{"formula": "Fm-3m palladium(110)/P-62m calcium monophosphide (10-10) contact", "xc": "r2SCAN+rVV10 with HSE06 band edges", "remark": "this method failed a lab check: a barrier's change between two metals on one substrate", "barrier height ΦBn [eV]": 0.483, "barrier height ΦBp [eV]": 0.544}
{"formula": "K3ClI2", "sg": "#164", "xc": "MACE-MPA-0 (machine-learned potential)", "wavenumber of the lowest-lying optical phonon at the Brillouin zone centre (negative if imaginary) [cm^-1]": 39.79}
{"formula": "Rb4BiPu3O12", "sg": "P-1", "xc": "r2SCAN+U", "E_hull [meV/atom]": 22, "D_calc [g cm⁻³]": 7.34}
{"formula": "ordered Mg0.25Hg0.75S", "sg": "#215", "xc": "r2SCAN+rVV10 and r2SCAN", "maximum TSM electromechanical coupling k² [%]": 12.5, "maximum e31,f [C m⁻²]": 0.80, "maximum energy harvesting figure of merit [GPa]": 4.1}
{"formula": "PbB5O7F3", "sg": "#36", "case": "absolute temperature 300 K", "xc": "r²SCAN", "lattice thermal conductivity of a polycrystal with 100 nm grains [W/(m K)]": 1.2, "ρc_v [MJ/(m³ K)]": 2.08}
{"formula": "C13H11N3O", "sg": "P-1", "xc": "r2SCAN+rVV10", "splitting of the top two valence bands [eV]": 0.02}
{"formula": "MnAgAu4Al2", "sg": "R-3m", "xc": "r²SCAN", "C11 [GPa]": 182, "C12 [GPa]": 117, "C13 [GPa]": 96.5, "C33 [GPa]": 194, "C44 [GPa]": 18.2, "C14 [GPa]": -20.7}
{"formula": "ordered Mg1.5Zn0.5Ga", "sg": "#65", "xc": "r²SCAN", "average volume per atom [Å³ per atom]": 18.1}